| compound | space group | system | functional | remark | surface energy [J/m2] |
|---|---|---|---|---|---|
| tetragonal Au2 Ga2 Y1(100) slab | I4/mmm, No. 139 | 6.0 Å film | DFT (PBEsol) | - | 1.27 |
| monoclinic Co2 N1 Zr8(201) slab | C2/m, No. 12 | terminated by 2 Zr over Zr | r2SCAN meta-GGA | - | 1.56 |
| tetragonal Mo1 O6 Sn2(101) slab | P4$_{2}$/mnm, No. 136 | terminated by O over Sn, O, O and Mo | r²SCAN+U | - | 1.23 |
| orthorhombic Rh1 Zn1 Zr1(011) slab | Cmcm, No. 63 | - | r2SCAN meta-GGA | - | 1.72 |
| orthorhombic Ge1 Rh1 Zr1(201) slab | Pnma, No. 62 | - | r2SCAN meta-GGA | - | 2.00 |
| Ba3MoN3 | P63/m | (11-20) surface | r2SCAN meta-GGA | - | 0.64 |
| tetragonal sodium gallate(110) slab | I$\bar{4}$2d, No. 122 | 7.3 Å film | DFT (PBEsol) | - | 1.13 |
| KPtSb2 | Cmcm | (110) surface | r²SCAN+rVV10 | - | 0.48 |
| hexagonal Hf1 Ti2(11$\bar{2}$2) slab | P6/mmm, No. 191 | - | r2SCAN meta-GGA | - | 2.08 |
| monoclinic Ag2 Cd1 S3 Si1 Te1(010) slab | Cm, No. 8 | 3.9 Å film | TM | doubtful: it includes the strain energy of another functional's geometry | 0.40 |
| HgCdTe2 | R3m | (10-14) surface | r²SCAN+rVV10 | - | 0.34 |
| W7Mo | R-3m | (12-32) surface | r2SCAN meta-GGA | - | 3.64 |
| CuMg2O3 | Immm | (010) surface | r²SCAN+U+rVV10 | - | 1.13 |
| Sr7PtGa16Te16Se16 | P2 | (10-1) surface | r2SCAN meta-GGA | - | 0.26 |
| monoclinic Ca2 Fe1 Ir1 O6(10$\bar{2}$) slab | P2$_{1}$/c, No. 14 | - | r2SCAN meta-GGA | - | 1.41 |
| tetragonal O4 V3(112) slab | I4/mmm, No. 139 | - | r2SCAN meta-GGA | - | 1.17 |
| monoclinic ordered Cd$_{0.2}$Zn$_{0.8}$O(51$\bar{2}$) slab | Cc, No. 9 | - | r2SCAN meta-GGA | - | 1.06 |
| Cd4ZnS5 | R3m | (11-20) surface, 4.0 Å film | r2SCAN meta-GGA | - | 0.38 |
| tetragonal Ni2 Pu2 Sn1(100) slab | P4/mbm, No. 127 | 10.5 Å film | optPBE-vdW | not the ground state; doubtful: it includes the strain energy of another functional's geometry | 1.37 |
| Nb6SbTe | Pm-3 | (110) surface, ending in half a plane of SbTe over 2 Nb | r2SCAN meta-GGA | - | 1.91 |
| chalcopyrite CdSnSb$_{2}$(102) slab | - | - | r²SCAN+rVV10 | - | 0.58 |
| cubic Co1 Pd1 V6(321) slab | Pm$\bar{3}$, No. 200 | - | r2SCAN meta-GGA | - | 2.71 |
| C15b MgCu$_{4}$Sn(210) slab | - | - | r2SCAN meta-GGA | - | 1.45 |
| ZnAlSbTe | Pmm2 | (112) surface | r²SCAN+rVV10 | - | 0.58 |
| monoclinic Cu1 Na1 S2(012) slab | P2$_{1}$/c, No. 14 | - | r²SCAN+rVV10 | may be polar | 0.45 |
| Pd5Sn | R32 | (10-10) surface, 6.9 Å film | SevenNet-l3i5 (machine-learned potential) | - | 1.32 |
| orthorhombic Br2 Cl2 Cu1 Rb2(110) slab | Cmce, No. 64 | terminated by a half layer of Cl over a half layer of Br, a half layer of Rb, a half layer of Cu, a half layer of Rb, a half layer of Br, a half layer of Cl and Cl | r²SCAN+rVV10 | - | 0.28 |
| beta′-MoO3 | P21/c | (001) surface | r²SCAN+U | - | 0.29 |
| orthorhombic Au4 Cu1 Rb1(010) slab | Cmmm, No. 65 | - | r2SCAN meta-GGA | - | 0.75 |
| orthorhombic Ca2 In1(102) slab | Pnma, No. 62 | - | r2SCAN meta-GGA | perhaps lowered by a distortion | 0.69 |
| orthorhombic Lu2 O6 W1(101) slab | P2$_{1}$2$_{1}$2$_{1}$, No. 19 | - | r2SCAN meta-GGA | - | 1.15 |
| monoclinic Ba2 O8 P2 Pd1(20$\bar{1}$) slab | C2/m, No. 12 | terminated by Ba over O | r2SCAN meta-GGA | - | 0.57 |